Computed values

At the PET-OMAD-S (machine-learned potential) level, Cs2PbBrCl2I (space group Imm2) (remark: doubtful: the cell and its end members may not have kept one structure) shows an energy of mixing from Cs2PbBr3I and Cs2PbCl3I in the I4mm structure of 7.144 meV/atom.